## Cs2AgBaBr5 in Cmc2_1
r²SCAN+rVV10 results
density-of-states mass of conduction electrons: 0.41 mₑ
electron effective density of states (Nc) at 300 K: 6.7e+18 cm^-3
E_CB2 − E_CB1: 0.49 eV
hole mass: 1.9 mₑ
hole DOS effective mass: 2.8 mₑ
effective valence band density of states (300 K): 1.2e+20 cm^-3

## defect-spinel Al2S3, electron carriers
r²SCAN + spin-orbit coupling results
S at carrier concentration 1e+18 cm⁻³ and T = 300 K: -396 uV/K
S at carrier concentration 1e+19 cm⁻³ and T = 300 K: -213 uV/K
S at carrier concentration 1e+20 cm⁻³ and T = 300 K: -98 uV/K
S at carrier concentration 1e+21 cm⁻³ and T = 300 K: -26 uV/K

## CsCa2Cl5 in Immm
HSE06 results
calculated band gap: 6.13 eV

## K2Li2HfTe4 in C2/m
PBEsol results
formation energy from the elements: -0.99 eV atom⁻¹

## Mn2Pd9Ga in P4/mmm
r²SCAN + spin-orbit coupling results
theoretical maximum energy product: 82 kJ/m³
total spin magnetisation (μ₀M_spin): 0.64 T

## Y8SiSe4S3 in R-3m
r2SCAN results
yttrium 4d density of states at the Fermi energy per eV per yttrium atom: 0.66
silicon 3p density of states at the Fermi energy per eV per silicon atom: 0.11
selenium 4p density of states at the Fermi energy per eV per selenium atom: 0.084
sulfur 3p density of states at the Fermi energy per eV per sulfur atom: 0.054

## perovskite NdScO3
r2SCAN results
root mean square displacement (RMSD) of Nd along the crystallographic a axis at 298 K: 0.066 Å
b-axis RMS displacement of Nd at 298 K: 0.072 Å
u_rms,∥c(Nd, 298 K): 0.070 Å
root mean square displacement (RMSD) of Sc along the crystallographic a axis at 298 K: 0.061 Å
b-axis RMS displacement of Sc at 298 K: 0.061 Å
u_rms,∥c(Sc, 298 K): 0.062 Å

## Ca2Cr2N3 in C2/m
HSE06 results
calculated band gap: 0.00 eV

## CsRb2TlCl4 in P2/m
r²SCAN+rVV10 results
convex hull distance ΔE_hull: 31 meV/atom
cohesive energy E_c: 3.25 eV atom⁻¹
mass density: 3.76 g cm⁻³
formation energy with SOC: -1.976 eV atom⁻¹

## CeNi2 in Fd-3m
r2SCAN results
ħω_p: 2.92 eV
√⟨v_F²⟩: 1.86 ×10⁵ m/s
ρλ: 11.4 ×10⁻¹⁶ Ω m²

## ZnC4N2S4O8F12 in P2_1/c
r²SCAN+rVV10 shifted to the HSE06 gap results
RI (long-wavelength limit): 1.57
high-frequency relative permittivity: 2.47
index of refraction at 589 nm: 1.58
static electronic birefringence: 0.049
birefringence Δn at 589 nm: 0.050
Abbe coefficient: 69

## Zn2NF in Pna2_1
r2SCAN results
remark: without LO-TO splitting
ω_max(Γ): 772 1/cm

## BaMo2F8 in Immm
r²SCAN+U and HSE06 results
highest infrared-active longitudinal optical mode frequency: 622 1/cm

## Cs5KH6 in C2/m
r²SCAN+rVV10 results
m_e*: 0.51 mₑ

## LiBiF6 in R-3, at 300 K
r2SCAN results
phonon thermal conductivity (κ_ph): 1.8 W/(m K)
lattice thermal conductivity without isotope scattering: 1.8 W/(m K)
phonon thermal conductivity κ_ph in grains of size 100 nm: 1.5 W/(m K)
thermal diffusivity α (lattice only): 0.69 mm²/s
C_V per unit volume: 2.63 MJ/(m³ K)
heat-capacity-weighted anharmonic phonon linewidth as a percentage of frequency: 6.4

## Ti5Te4 in I4/m
HSE06 results
calculated band gap: 0.08 eV

## NbPS in Immm, sulfur diffusion via vacancies, path: the easiest
r²SCAN on a learned potential's paths results
migration energy: 1.52 eV

## Na2Cr2USe6 in C2/m
r2SCAN results
local magnetic moment on Cr: 2.99 μB
local magnetic moment on U: 2.00 μB

## Sc3MnRu2 in P4/mmm
PBEsol results
volume: 16.3 A^3/atom

## Mg2NiCu in Fm-3m
r2SCAN results
volume: 14.4 A^3/atom

## Y2Ni3CuAs4 in P-4m2
r2SCAN results
average partial charge on yttrium by Bader partitioning: 1.77 e
average partial charge on nickel by Bader partitioning: -0.23 e
average partial charge on copper by Bader partitioning: 0.02 e
average partial charge on arsenic by Bader partitioning: -0.72 e

## Li2CaCeS4 in P2/m
r2SCAN results
electron mass parallel to the b-axis: 9.6 mₑ

## Cu(111) on HfO2(210) (polar orthorhombic hafnia structure)
r²SCAN+rVV10 with HSE06 band edges results
electron Schottky barrier: 2.65 eV

## HfTiRh4Zn2 in P4/mmm
r2SCAN results
DOS at the Fermi level: 0.14 per eV per atom

## Eu2ZnSi2O7 in P-42_1m
r2SCAN results
DOS at the Fermi level: 0.051 per eV per atom

## BaS3 in P-42_1m, at 300 K
r²SCAN+rVV10 results
percentage ratio of third-order to harmonic forces under classical thermal sampling: 20
percentage share of four-phonon interactions in the scattering of heat-conducting phonons: 8
Wigner coherence term as a percentage of total κ_L: 4

## ScF3 in Pm-3m, Mg on Sc's site
r²SCAN with HSE06 band edges results
remark: further charges may be stable
number of unpaired electrons (q = 0): 1
number of unpaired electrons (q = -1): 0.00

## Sc2AgGa3 in P3m1
r2SCAN results
shear modulus: 55.9 GPa
Young's modulus (Y): 139 GPa
lateral contraction ratio ν: 0.24
mass density: 6.13 g cm⁻³
incompressibility K: 87.4 GPa
A^U: 0.21

## DyPtAu in P-62m, (10-10)-oriented surface
r2SCAN results
E_surf: 1.35 J/m2

## Nb4SiSb2 in I4/mcm
r2SCAN results
reflectivity (450 nm): 49 %
reflectivity (550 nm): 53 %
reflectivity (633 nm): 52 %
reflectivity (650 nm): 53 %

## CrPd12Ga3 in P4/mmm
r2SCAN results
magnetic moment: 0.00 μB/atom

## ZrFe2Sn in Fm-3m, on the lattice of ZrRu2Sn
PET-OMat-S (machine-learned potential) results
B_0: 96 GPa